Calculated properties

Crystal	Theory	Remark	Result
amorphous Zn0.46In0.2Ga0.17Si0.17O1.355	r2SCAN+rVV10	a learned potential made the glass	harmonic heat capacity (500 K) 0.566 J/(g K); harmonic heat capacity (600 K) 0.587 J/(g K)
amorphous Zn0.5In0.31W0.19O1.535	r2SCAN+rVV10	a learned potential made the glass	harmonic heat capacity (100 K) 0.187 J/(g K); harmonic heat capacity (150 K) 0.261 J/(g K); harmonic heat capacity (200 K) 0.316 J/(g K); harmonic heat capacity (250 K) 0.356 J/(g K); harmonic heat capacity (300 K) 0.386 J/(g K); harmonic heat capacity (400 K) 0.424 J/(g K)
amorphous As37Se46Te17	r2SCAN+rVV10	a learned potential made the glass	harmonic heat capacity (100 K) 0.211 J/(g K); harmonic heat capacity (150 K) 0.247 J/(g K); harmonic heat capacity (200 K) 0.264 J/(g K); harmonic heat capacity (250 K) 0.273 J/(g K); harmonic heat capacity (300 K) 0.278 J/(g K); harmonic heat capacity (400 K) 0.283 J/(g K)
amorphous Si51La34B15 oxide	r2SCAN+rVV10	a learned potential made the glass	harmonic heat capacity (500 K) 0.616 J/(g K); harmonic heat capacity (600 K) 0.649 J/(g K)
amorphous Ga19Ge25Se46Te10	r2SCAN+rVV10	a learned potential made the glass	harmonic heat capacity (100 K) 0.218 J/(g K); harmonic heat capacity (150 K) 0.260 J/(g K); harmonic heat capacity (200 K) 0.279 J/(g K); harmonic heat capacity (250 K) 0.289 J/(g K); harmonic heat capacity (300 K) 0.295 J/(g K); harmonic heat capacity (400 K) 0.301 J/(g K)
amorphous As7Sb8Se58Si27	r2SCAN+rVV10	a learned potential made the glass	harmonic heat capacity (100 K) 0.216 J/(g K); harmonic heat capacity (150 K) 0.266 J/(g K); harmonic heat capacity (200 K) 0.297 J/(g K); harmonic heat capacity (250 K) 0.317 J/(g K); harmonic heat capacity (300 K) 0.329 J/(g K); harmonic heat capacity (400 K) 0.343 J/(g K)
amorphous SiCaOxNy (Si:Ca = 94:6, O:N = 73:27)	r2SCAN+rVV10	a learned potential made the glass; the cells have voids	harmonic heat capacity (500 K) 0.957 J/(g K); harmonic heat capacity (600 K) 1.02 J/(g K)
a-In-Ge-O (cation ratio In:Ge = 81:19)	r2SCAN+rVV10	a learned potential made the glass	harmonic heat capacity (500 K) 0.441 J/(g K); harmonic heat capacity (600 K) 0.454 J/(g K)
amorphous Fe74Sn26	r²SCAN	a learned potential made the glass; some cells are partly ordered	harmonic heat capacity (100 K) 0.220 J/(g K); harmonic heat capacity (150 K) 0.275 J/(g K); harmonic heat capacity (200 K) 0.302 J/(g K); harmonic heat capacity (250 K) 0.316 J/(g K); harmonic heat capacity (300 K) 0.324 J/(g K); harmonic heat capacity (400 K) 0.333 J/(g K)
amorphous C0.85Si0.09N0.06 (3.176 g/cm3)	r2SCAN+rVV10	a learned potential made the glass; the glass is under strong stress	harmonic heat capacity (100 K) 0.0814 J/(g K); harmonic heat capacity (150 K) 0.206 J/(g K); harmonic heat capacity (200 K) 0.357 J/(g K); harmonic heat capacity (250 K) 0.516 J/(g K); harmonic heat capacity (300 K) 0.670 J/(g K); harmonic heat capacity (400 K) 0.939 J/(g K)
amorphous Fe56P18Si16Ta10	r²SCAN	a learned potential made the glass	harmonic heat capacity (500 K) 0.402 J/(g K); harmonic heat capacity (600 K) 0.407 J/(g K)
amorphous As26Se46Te28	r2SCAN+rVV10	a learned potential made the glass	harmonic heat capacity (500 K) 0.268 J/(g K); harmonic heat capacity (600 K) 0.270 J/(g K)
amorphous Mo52Ta26Ti22	r²SCAN	a learned potential made the glass; some cells are partly ordered	harmonic heat capacity (100 K) 0.152 J/(g K); harmonic heat capacity (150 K) 0.188 J/(g K); harmonic heat capacity (200 K) 0.206 J/(g K); harmonic heat capacity (250 K) 0.214 J/(g K); harmonic heat capacity (300 K) 0.220 J/(g K); harmonic heat capacity (400 K) 0.225 J/(g K)
amorphous Ti0.51Nb0.35Ta0.14O2.245	r2SCAN+rVV10	a learned potential made the glass	harmonic heat capacity (500 K) 0.602 J/(g K); harmonic heat capacity (600 K) 0.625 J/(g K)
amorphous Al0.39Si0.31Hf0.21Zr0.09O1.805	r2SCAN+rVV10	a learned potential made the glass	harmonic heat capacity (500 K) 0.623 J/(g K); harmonic heat capacity (600 K) 0.655 J/(g K)
amorphous Zr85Ta9Si6 oxide	r2SCAN+rVV10	a learned potential made the glass	harmonic heat capacity (500 K) 0.524 J/(g K); harmonic heat capacity (600 K) 0.542 J/(g K)
amorphous Ga28Se72	r2SCAN+rVV10	a learned potential made the glass	harmonic heat capacity (500 K) 0.320 J/(g K); harmonic heat capacity (600 K) 0.322 J/(g K)
amorphous Sn0.46Ga0.34In0.2O1.73	r2SCAN+rVV10	a learned potential made the glass	harmonic heat capacity (100 K) 0.167 J/(g K); harmonic heat capacity (150 K) 0.250 J/(g K); harmonic heat capacity (200 K) 0.314 J/(g K); harmonic heat capacity (250 K) 0.363 J/(g K); harmonic heat capacity (300 K) 0.399 J/(g K); harmonic heat capacity (400 K) 0.445 J/(g K)
amorphous Ge46S54	r2SCAN+rVV10	a learned potential made the glass	harmonic heat capacity (500 K) 0.474 J/(g K); harmonic heat capacity (600 K) 0.479 J/(g K)
amorphous Ge23In6Se71	r2SCAN+rVV10	a learned potential made the glass	harmonic heat capacity (100 K) 0.213 J/(g K); harmonic heat capacity (150 K) 0.256 J/(g K); harmonic heat capacity (200 K) 0.277 J/(g K); harmonic heat capacity (250 K) 0.289 J/(g K); harmonic heat capacity (300 K) 0.296 J/(g K); harmonic heat capacity (400 K) 0.303 J/(g K)
amorphous SiYBOxNy (Si:Y:B = 58:28:14, O:N = 52:48)	r2SCAN+rVV10	a learned potential made the glass	harmonic heat capacity (500 K) 0.756 J/(g K); harmonic heat capacity (600 K) 0.803 J/(g K)
amorphous Ge0.74Bi0.2Al0.06O1.87	r2SCAN+rVV10	a learned potential made the glass	harmonic heat capacity (500 K) 0.488 J/(g K); harmonic heat capacity (600 K) 0.507 J/(g K)
amorphous SiCaOxNy (Si:Ca = 76:24, O:N = 48:52)	r2SCAN+rVV10	a learned potential made the glass	harmonic heat capacity (100 K) 0.231 J/(g K); harmonic heat capacity (150 K) 0.381 J/(g K); harmonic heat capacity (200 K) 0.509 J/(g K); harmonic heat capacity (250 K) 0.617 J/(g K); harmonic heat capacity (300 K) 0.706 J/(g K); harmonic heat capacity (400 K) 0.837 J/(g K)
amorphous Sn0.56In0.44O1.78	r2SCAN+rVV10	a learned potential made the glass	harmonic heat capacity (100 K) 0.157 J/(g K); harmonic heat capacity (150 K) 0.233 J/(g K); harmonic heat capacity (200 K) 0.291 J/(g K); harmonic heat capacity (250 K) 0.335 J/(g K); harmonic heat capacity (300 K) 0.366 J/(g K); harmonic heat capacity (400 K) 0.406 J/(g K)